Computed values

| formula | symmetry | method | average volume per atom [A^3/atom] |
|---|---|---|---|
| ordered Zn0.2Cd0.2Hg0.6S0.2Te0.8 | Cm | SG4 | 31.1 |